Calculated properties

1. Co2ZrSi2 (space group I4/mmm, tetragonal), iridium substitutional on cobalt (Ir_Co), 10% Ir-doped: optB88-vdW density of electronic states g(E) within roughly 0.4 eV on either side of the Fermi level 0.560 states/eV per atom
2. Ti3Fe8Pt (space group P3m1, trigonal), neutral titanium vacancy (V_Ti) (next to 12 Fe, 1 Pt and 3 Ti), supercell of 36 atoms: r2SCAN meta-GGA (remark: doubtful) density of electronic states g(E) within roughly 0.4 eV on either side of the Fermi level 0.722 states/eV per atom, spin polarization near the Fermi level -37.31 %, net spin magnetisation per cell 49.33 μB, largest local magnetic moment (spin contribution) 2.661 μB